Within HSE06@PBE, BaAl2ZrO6 (R32, rhombohedral) is found to have a calculated smallest direct gap of 5.021 eV.